Simulation summary

compound, space group, functional, remark, result
Li2MgNbO2F3, Imm2, r²SCAN, -, magnetic moment 0.00 μB per formula unit
Al3 As6 In4 Li1 Te2, "P-4, No. 81", r2SCAN+rVV10, -, total spin moment 0.00 μB per formula unit
Cs2RuCl6, Fm-3m, HSE06, other calculations of this phase find no net moment, net magnetic moment per formula unit 2.00 μB
Cr5 O14 Sr5, "R-3m, No. 166", r2SCAN+rVV10, -, net magnetic moment 0.00 μB per formula unit
Co2 Nb2 O7, "C2/c, No. 15", r²SCAN, -, net moment 0.00 μB per formula unit
Cu3 Pt4, "R3, No. 146", r2SCAN+rVV10, -, total spin moment per formula unit 0.00 μB
Al1 Ga1 Si1 Zr1, "I-4m2, No. 119", r²SCAN, -, magnetic moment 0.00 μB per formula unit
AgCoS2, R3m, r2SCAN+rVV10, -, total magnetic moment 0.00 μB/formula unit
Cr1 F6 Fr1 Zn1, "Imma, No. 74", r2SCAN+U, -, total spin moment per formula unit 0.00 μB
Ca1 La2 O4 Rh1 S2, "P-1, No. 2", r²SCAN, another spin order may be lower, total spin moment 1.00 μB per formula unit
Al1 La2 Sn1, "P21/m, No. 11", r²SCAN, -, total spin moment 1.02 μB per formula unit
N4 Sr3 W1, "Pbca, No. 61", r²SCAN, -, total spin moment 0.00 μB per formula unit
F7 Fe2 K2 Rb1, "I4/mmm, No. 139", PBE+U, -, magnetic moment 0.00 μB per formula unit
Mn1 O8 Rh2 W1, "Cmmm, No. 65", LDA, another spin order may be lower, net magnetic moment 2.38 μB per formula unit
alpha-yttrium pyrosilicate, -, r²SCAN, -, magnetic moment 0.00 μB per formula unit
C1 N2 O1 Sc4, "P4/mmm, No. 123", r²SCAN, -, net moment 0.00 μB/formula unit
BaGeN2, I-42d, r²SCAN, -, net magnetic moment 0.00 μB/formula unit
Ge5 La12 Sn1, "Immm, No. 71", r²SCAN, -, net moment per formula unit 0.00 μB
potassium hexafluoromanganate, "P63mc, No. 186", r2SCAN+U, the magnetic order is undecided, total spin moment 3.00 μB per formula unit
Mg2WN3, C2/c, r²SCAN, -, magnetic moment 0.00 μB/formula unit
Ge3 K1 Pt1, "I4mm, No. 107", r2SCAN+rVV10, -, total magnetic moment 0.00 μB per formula unit
sodium yttrium oxide, "P63/mmc, No. 194", HSE06, -, magnetic moment 0.00 μB/formula unit
Ti2GeO6, P321, r²SCAN, -, total magnetic moment per formula unit 0.00 μB
Co1 Si1 Tm1, "P4/nmm, No. 129", r²SCAN, 4f moments left out, net magnetic moment 0.00 μB per formula unit
CrCo2Te4, C2/m, PBEsol+SOC, -, net moment 3.38 μB/formula unit
K3BiBr3Cl3, Pc, r2SCAN+rVV10, -, magnetic moment 0.00 μB per formula unit
Ba1 Hf2 O5, "Cmmm, No. 65", r²SCAN, -, total spin moment 0.00 μB per formula unit
Bi2 Ge3 O9, "P63/m, No. 176", HSEsol, -, total magnetic moment 0.00 μB/formula unit
Ir2 O12 Y5, "C2/m, No. 12", r²SCAN, other calculations of this phase find no net moment, total magnetic moment 3.00 μB/formula unit
Pd1 S6 Ta3, "P63/mcm, No. 193", r²SCAN, -, total spin moment 0.84 μB/formula unit
F8 Hf1 Hg1 Li2, "I-4, No. 82", r²SCAN, -, net magnetic moment 0.00 μB/formula unit
Ca1 In4 Rh1, "Pmma, No. 51", r²SCAN, -, total spin moment per formula unit 0.00 μB